First-principles data

* Y₅SnS₄ (space group I4/m): r²SCAN+rVV10 volume of the unit cell (20 atoms) 455.6 Å³, volume per atom 22.78 Å³
* Rb₃CuS₂ (space group R3̄c): r²SCAN+rVV10 volume of the unit cell (hexagonal axes, 36 atoms) 1207 Å³, volume per atom 33.53 Å³
* Cs₂CeI₆ (space group Fm3̄m): r2SCAN volume of the unit cell (Z = 4) 1742 Å³, volume per atom 48.39 Å³
* 2H-tin(IV) sulfide (space group P3̄m1): revPBE+D3(BJ) volume of the unit cell 64.78 Å³, number of formula units Z 1
* Ba3Si4 (space group P42/mnm): PET-MAD-S 1.6+D3(BJ) (machine-learned potential) volume of the unit cell 844.3 Å³, number of formula units Z 4
* Sb₂TeS₂ (space group R3m): HSE06+D3 volume of the unit cell (hexagonal axes) 376.2 Å³, number of atoms in the cell 15, volume per atom 25.08 Å³
* RbPtAg (space group Aem2): r²SCAN+rVV10 volume of the unit cell (Z = 4) 303.2 Å³
* YAlOSe₂ (space group P4/nmm): MACE-MPA-0 (machine-learned potential) volume of the unit cell (Z = 2) 196.8 Å³